First-principles data

We ran r²SCAN on Ga6In2Zn in P2/m and found that its C46 is 0.9 GPa.
We ran r²SCAN on Sc6C2O2N in C2/m and found that its C46 is -13.9 GPa.
When C6H18B10O2 in P-1 is calculated with r²SCAN+rVV10, the C24 is -2.3 GPa, the C25 is -0.4 GPa, the C26 is -2.5 GPa, the C34 is -1.1 GPa, the C35 is -0.8 GPa and the C36 is 1.0 GPa.
We ran r²SCAN on Cr2Er2C3 in C2/m and found that its C44 is 61.9 GPa, its C55 is 94.3 GPa, its C66 is 102 GPa, its C15 is -33.4 GPa, its C25 is 11.4 GPa and its C35 is 26.9 GPa.
When SnLa4SbTe2 in P2/m is calculated with r²SCAN+rVV10, the C44 is 48.1 GPa, the C55 is 47.4 GPa, the C66 is 33.0 GPa, the C15 is -20.9 GPa, the C25 is 20.1 GPa and the C35 is -0.5 GPa.
We ran r²SCAN+U on MoSbO5 in P2_1/c and found that its C11 is 162 GPa, its C12 is 77.9 GPa, its C13 is 48.7 GPa, its C22 is 221 GPa, its C23 is 31.5 GPa and its C33 is 190 GPa.
When Ag2GeS3 in Imm2 is calculated with r²SCAN, the C44 is 20.2 GPa, the C55 is 21.8 GPa and the C66 is 2.9 GPa.
We ran r²SCAN on Pt2WSi3 in Pmc2_1 and found that its C44 is 70.0 GPa, its C55 is 109 GPa and its C66 is 144 GPa.
When magnesium cyanamide (MgCN2) in P6_3/mmc is calculated with r²SCAN, the C11 is 156 GPa, the C12 is 46.5 GPa, the C13 is 58.1 GPa, the C33 is 404 GPa and the C44 is 4.9 GPa.
When Co4CuS8 in F-43m is calculated with r²SCAN, the C11 is 133 GPa, the C12 is 62.3 GPa and the C44 is 24.6 GPa.
We ran r²SCAN on Hf3Ti4TaN8 in R-3m and found that its C11 is 509 GPa, its C12 is 150 GPa, its C13 is 191 GPa, its C33 is 484 GPa, its C44 is 210 GPa and its C14 is -39.9 GPa.
We ran r²SCAN+U on Ni3Mn2Nb(PO4)6 in P1 and found that its C11 is 152 GPa, its C12 is 83.5 GPa, its C13 is 75.2 GPa, its C22 is 191 GPa, its C23 is 79.6 GPa and its C33 is 171 GPa.
When La3O3S in R-3 is calculated with r²SCAN, the C15 is 1.8 GPa.
When CdSrAs2O7 in P-1 is calculated with r²SCAN, the C11 is 148 GPa, the C12 is 44.9 GPa, the C13 is 55.0 GPa, the C22 is 133 GPa, the C23 is 40.8 GPa and the C33 is 122 GPa.
When Bi2CuZr6 in P-62m is calculated with r²SCAN, the C11 is 194 GPa, the C12 is 79.6 GPa, the C13 is 72.3 GPa, the C33 is 159 GPa and the C44 is 70.3 GPa.
We ran r²SCAN+rVV10 on C18H15FO in Pc and found that its C46 is -1.4 GPa.
When Zr3C2O in C2/m is calculated with r²SCAN, the C11 is 421 GPa, the C12 is 116 GPa, the C13 is 123 GPa, the C22 is 429 GPa, the C23 is 127 GPa and the C33 is 401 GPa.
When double perovskite WNiHoNaO6 is calculated with r²SCAN+U, the C46 is -0.5 GPa.
When C8H4N2 in P21/c is calculated with r²SCAN+rVV10, the C46 is 1.0 GPa.
We ran r²SCAN on AuMgSrSi2 in I-4m2 and found that its C11 is 135 GPa, its C12 is 36.0 GPa, its C13 is 44.4 GPa, its C33 is 153 GPa, its C44 is 61.7 GPa and its C66 is 40.6 GPa.
When CuAgSr2F8 in P-1 is calculated with r²SCAN, the C44 is 33.4 GPa, the C55 is 28.2 GPa, the C66 is 28.7 GPa, the C14 is -5.4 GPa, the C15 is 0.0 GPa and the C16 is -2.3 GPa.
When indium(I) bromide (InBr) in Cmcm is calculated with r²SCAN+rVV10, the C44 is 11.0 GPa, the C55 is 19.9 GPa and the C66 is 8.8 GPa.
When C16H20MnN6O8 in P-1 is calculated with r²SCAN+rVV10, the C24 is -2.6 GPa, the C25 is 1.5 GPa, the C26 is -8.5 GPa, the C34 is 0.2 GPa, the C35 is -12.0 GPa and the C36 is -3.2 GPa.
When W2Rh9Ga in P4/mmm is calculated with r²SCAN, the C11 is 440 GPa, the C12 is 198 GPa, the C13 is 200 GPa, the C33 is 411 GPa, the C44 is 167 GPa and the C66 is 196 GPa.
We ran r²SCAN on AuAg3Sc in Cm and found that its C44 is 64.0 GPa, its C55 is 31.5 GPa, its C66 is 66.3 GPa, its C15 is 12.8 GPa, its C25 is -2.6 GPa and its C35 is -10.1 GPa.
When AuAsTe2 in P2 is calculated with r²SCAN+rVV10, the C46 is 5.2 GPa.
We ran r²SCAN on Ga2Rh3Ni in P-3m1 and found that its C11 is 355 GPa, its C12 is 162 GPa, its C13 is 136 GPa, its C33 is 381 GPa, its C44 is 88.1 GPa and its C14 is -25.9 GPa.
We ran r²SCAN on PtNi in Pmmn and found that its C11 is 382 GPa, its C12 is 169 GPa, its C22 is 283 GPa, its C23 is 209 GPa and its C33 is 356 GPa.
We ran r²SCAN on CaMg11Al in C2/m and found that its C11 is 75.0 GPa, its C12 is 20.3 GPa, its C13 is 21.0 GPa, its C22 is 71.7 GPa, its C23 is 26.9 GPa and its C33 is 69.9 GPa.
We ran r²SCAN on NiMoW2B3 in Cmcm and found that its C11 is 567 GPa, its C12 is 246 GPa, its C13 is 219 GPa, its C22 is 593 GPa, its C23 is 179 GPa and its C33 is 626 GPa.
We ran r²SCAN on InCuRhCa2 in Imm2 and found that its C44 is 20.7 GPa, its C55 is 34.5 GPa and its C66 is 26.6 GPa.
We ran r²SCAN on GaBF4 in Pnma and found that its C44 is 5.7 GPa, its C55 is 6.6 GPa and its C66 is 9.0 GPa.